First-principles data

Crystal	Symmetry	Functional	Canting angle [deg]	Weak ferromagnetic moment per magnetic atom [Bohr magnetons]
MnTcO$_3$	#161	r2SCAN+U with spin-orbit coupling	0.03	0.011